When Rb3Pb2PaO6 (space group P-3m1) is calculated with r²SCAN + spin-orbit coupling, the valence-band spin-splitting energy is 0.00 meV, the valence-band linear Rashba/Dresselhaus spin-splitting coefficient is 0.00 eV Å, the magnitude of the conduction-band spin splitting is 0.00 meV and the SOC-induced spin-splitting parameter α (conduction band) is 0.00 eV Å.
When β-TaON is calculated with r²SCAN + spin-orbit coupling, the valence-band spin-splitting energy is 0.00 meV, the valence-band linear Rashba/Dresselhaus spin-splitting coefficient is 0.00 eV Å, the magnitude of the conduction-band spin splitting is 0.00 meV and the SOC-induced spin-splitting parameter α (conduction band) is 0.00 eV Å.
When In2HfO5 (space group Pnma) is calculated with r²SCAN + spin-orbit coupling, the valence-band spin-splitting energy is 0.00 meV, the valence-band linear Rashba/Dresselhaus spin-splitting coefficient is 0.00 eV Å, the magnitude of the conduction-band spin splitting is 0.00 meV and the SOC-induced spin-splitting parameter α (conduction band) is 0.00 eV Å.
We ran r²SCAN + spin-orbit coupling on RbAgF4 (space group I4/mcm) and found that its valence-band spin-splitting energy is 0.00 meV, its valence-band linear Rashba/Dresselhaus spin-splitting coefficient is 0.00 eV Å, its magnitude of the conduction-band spin splitting is 0.00 meV and its SOC-induced spin-splitting parameter α (conduction band) is 0.00 eV Å.
We ran r²SCAN + spin-orbit coupling on Cu2MgSe2 (space group P21) and found that its valence-band spin-splitting energy is 0.00 meV and its magnitude of the conduction-band spin splitting is 0.00 meV.
We ran r²SCAN + spin-orbit coupling on C14H10FNO2 (space group P-1) and found that its valence-band spin-splitting energy is 0.00 meV, its valence-band linear Rashba/Dresselhaus spin-splitting coefficient is 0.00 eV Å, its magnitude of the conduction-band spin splitting is 0.00 meV and its SOC-induced spin-splitting parameter α (conduction band) is 0.00 eV Å.
When ZrGeTeSe3 (space group Cmc21) is calculated with r²SCAN + spin-orbit coupling, the valence-band spin-splitting energy is 5 meV, the valence-band linear Rashba/Dresselhaus spin-splitting coefficient is 0.18 eV Å and the magnitude of the conduction-band spin splitting is 0.00 meV.
We ran r²SCAN + spin-orbit coupling on LiNbOsGe (space group F-43m) and found that its valence-band spin-splitting energy is 15 meV, its valence-band linear Rashba/Dresselhaus spin-splitting coefficient is 0.31 eV Å and its magnitude of the conduction-band spin splitting is 0.00 meV.
When PtBr3 (space group R-3) is calculated with r²SCAN + spin-orbit coupling, the valence-band spin-splitting energy is 0.00 meV, the valence-band linear Rashba/Dresselhaus spin-splitting coefficient is 0.00 eV Å, the magnitude of the conduction-band spin splitting is 0.00 meV and the SOC-induced spin-splitting parameter α (conduction band) is 0.00 eV Å.
When Sc3Al3C2O5 (space group P63/mmc) is calculated with r²SCAN + spin-orbit coupling, the valence-band spin-splitting energy is 0.00 meV, the valence-band linear Rashba/Dresselhaus spin-splitting coefficient is 0.00 eV Å, the magnitude of the conduction-band spin splitting is 0.00 meV and the SOC-induced spin-splitting parameter α (conduction band) is 0.00 eV Å.
We ran r²SCAN + spin-orbit coupling on CsP (space group P212121) and found that its valence-band spin-splitting energy is 0.00 meV, its valence-band linear Rashba/Dresselhaus spin-splitting coefficient is 0.07 eV Å and its magnitude of the conduction-band spin splitting is 0.00 meV.
We ran r²SCAN + spin-orbit coupling on SrV2O6 (space group C2/c) and found that its valence-band spin-splitting energy is 0.00 meV, its valence-band linear Rashba/Dresselhaus spin-splitting coefficient is 0.00 eV Å, its magnitude of the conduction-band spin splitting is 0.00 meV and its SOC-induced spin-splitting parameter α (conduction band) is 0.00 eV Å.
When K2PbSc2O6 (space group C2/m) is calculated with r²SCAN + spin-orbit coupling, the valence-band spin-splitting energy is 0.00 meV, the valence-band linear Rashba/Dresselhaus spin-splitting coefficient is 0.00 eV Å, the magnitude of the conduction-band spin splitting is 0.00 meV and the SOC-induced spin-splitting parameter α (conduction band) is 0.00 eV Å.
We ran r²SCAN + spin-orbit coupling on LaMgPH2 (space group P4mm) and found that its valence-band spin-splitting energy is 0.00 meV, its valence-band linear Rashba/Dresselhaus spin-splitting coefficient is 0.05 eV Å and its magnitude of the conduction-band spin splitting is 34 meV.
We ran r²SCAN + spin-orbit coupling on Pb2SeI2 (space group R-3m) and found that its valence-band spin-splitting energy is 0.00 meV, its valence-band linear Rashba/Dresselhaus spin-splitting coefficient is 0.00 eV Å, its magnitude of the conduction-band spin splitting is 0.00 meV and its SOC-induced spin-splitting parameter α (conduction band) is 0.00 eV Å.
We ran r²SCAN + spin-orbit coupling on KSrBiCl6 (space group P-31c) and found that its valence-band spin-splitting energy is 0.00 meV, its valence-band linear Rashba/Dresselhaus spin-splitting coefficient is 0.00 eV Å, its magnitude of the conduction-band spin splitting is 0.00 meV and its SOC-induced spin-splitting parameter α (conduction band) is 0.00 eV Å.
We ran r²SCAN + spin-orbit coupling on Tl3As2F9 (space group P-3m1) and found that its valence-band spin-splitting energy is 0.00 meV, its valence-band linear Rashba/Dresselhaus spin-splitting coefficient is 0.00 eV Å, its magnitude of the conduction-band spin splitting is 0.00 meV and its SOC-induced spin-splitting parameter α (conduction band) is 0.00 eV Å.
We ran r²SCAN + spin-orbit coupling on CaGaAlSe4 (space group P4/nbm) and found that its valence-band spin-splitting energy is 0.00 meV, its valence-band linear Rashba/Dresselhaus spin-splitting coefficient is 0.00 eV Å, its magnitude of the conduction-band spin splitting is 0.00 meV and its SOC-induced spin-splitting parameter α (conduction band) is 0.00 eV Å.
When SrLaAuS3 (space group Cmcm) is calculated with r²SCAN + spin-orbit coupling, the valence-band spin-splitting energy is 0.00 meV, the valence-band linear Rashba/Dresselhaus spin-splitting coefficient is 0.00 eV Å, the magnitude of the conduction-band spin splitting is 0.00 meV and the SOC-induced spin-splitting parameter α (conduction band) is 0.00 eV Å.
When La2MgTiO6 (space group C2/m) is calculated with r²SCAN + spin-orbit coupling, the valence-band spin-splitting energy is 0.00 meV, the valence-band linear Rashba/Dresselhaus spin-splitting coefficient is 0.00 eV Å, the magnitude of the conduction-band spin splitting is 0.00 meV and the SOC-induced spin-splitting parameter α (conduction band) is 0.00 eV Å.
When RbAuI2Br2 (space group P21/c) is calculated with r²SCAN + spin-orbit coupling, the valence-band spin-splitting energy is 0.00 meV, the valence-band linear Rashba/Dresselhaus spin-splitting coefficient is 0.00 eV Å, the magnitude of the conduction-band spin splitting is 0.00 meV and the SOC-induced spin-splitting parameter α (conduction band) is 0.00 eV Å.
We ran r²SCAN + spin-orbit coupling on Mg2SnBr6 (space group P-31m) and found that its valence-band spin-splitting energy is 0.00 meV, its valence-band linear Rashba/Dresselhaus spin-splitting coefficient is 0.00 eV Å, its magnitude of the conduction-band spin splitting is 0.00 meV and its SOC-induced spin-splitting parameter α (conduction band) is 0.00 eV Å.
We ran r²SCAN + spin-orbit coupling on MgHgSe2 (space group Pmn21) and found that its valence-band spin-splitting energy is 0.00 meV, its valence-band linear Rashba/Dresselhaus spin-splitting coefficient is 0.32 eV Å, its magnitude of the conduction-band spin splitting is 0.00 meV and its SOC-induced spin-splitting parameter α (conduction band) is 0.17 eV Å.
We ran r²SCAN + spin-orbit coupling on Cs2K2SI2 (space group I4/mmm) and found that its valence-band spin-splitting energy is 0.00 meV, its valence-band linear Rashba/Dresselhaus spin-splitting coefficient is 0.00 eV Å, its magnitude of the conduction-band spin splitting is 0.00 meV and its SOC-induced spin-splitting parameter α (conduction band) is 0.00 eV Å.